Calculated properties

Calculations on AgBO2 (space group #12) with r2SCAN yield a static dielectric constant κ of 7.
With r2SCAN+U, we obtain for the (100) surface of Sr3Ti2VO9 (space group C2/m) (ending in half a plane of O over SrTi) an E_surf of 1.2 J/m^2.
Calculations on Ba2Pt4CuSn3 (space group #115) with r2SCAN yield a partial DOS of Ba 5d states at EF per eV and Ba atom of 0.49, a partial DOS of Pt 5d states at EF per eV and Pt atom of 0.31, a partial DOS of Cu 3d states at EF per eV and Cu atom of 0.14, a partial DOS of Sn 5s states at EF per eV and Sn atom of 0.056 and a partial DOS of Sn 5p states at EF per eV and Sn atom of 0.62.
With r2SCAN, we obtain for Na4ZnPd3O8 (space group #12) a formation energy relative to the convex hull of 46 meV/atom, an E_coh per atom of 3.73 eV atom⁻¹ and a density of 5.50 g cm⁻³.
With r2SCAN, we obtain for Mg2Rh4SnGe (space group #123) a Fermi-level DOS including spin-orbit effects of 0.38 per eV per atom.
With HSE06 + spin-orbit coupling, we obtain for n-type conduction in In2SiS3 (space group #2) a Seebeck coefficient S at T = 900 K and doping concentration 1e+18 cm⁻³ of -599 μV/K, a Seebeck coefficient S at T = 900 K and doping concentration 1e+19 cm⁻³ of -448 μV/K, a Seebeck coefficient S at T = 900 K and doping concentration 1e+20 cm⁻³ of -255 μV/K and a Seebeck coefficient S at T = 900 K and doping concentration 1e+21 cm⁻³ of -96 μV/K.
Calculations on Mg incorporated on the Al sublattice in In3AlO6 (space group #148) (3b site (0, 0, 0.5), under growth conditions most favorable to the defect) with r2SCAN with HSE06 band edges (remark: further charges may be stable) yield a midgap formation energy of 1.40 eV.
Calculations on Li2CdPbO4 (space group I-42m) with PBEsol yield a lowest zone-center optical phonon frequency (negative if imaginary) of 88.92 1/cm.
With HSE06, we obtain for the (010) surface of SrCuInSe3 (space group P21/m) (10.1 Å film) an average nearest-neighbor distance of 2.581 Å, a height difference between the highest and lowest nuclei in the film of 10.57 Å and a minimum atomic pair distance r_min of 2.368 Å.
With r2SCAN + spin-orbit coupling, we obtain for MnV2TeO7 (space group #2) a μ_orb of Mn (spins ∥ [1 −0.60 0.11]) of -0.003 μB, a μ_orb of Te (spins ∥ [1 −0.60 0.11]) of -0.002 μB, a μ_orb of Mn (spins ∥ [−0.13 −0.39 1]) of -0.002 μB and a μ_orb of Te (spins ∥ [−0.13 −0.39 1]) of -0.003 μB.
With r2SCAN+rVV10, we obtain for the (1 0 1) facet of ZrFeSi (space group #62) a vacuum work function of 3.6 eV.
Calculations on Cd4BiTeSBr (space group #119) with rev-vdW-DF2 yield a ΔEf of -0.4 eV atom⁻¹.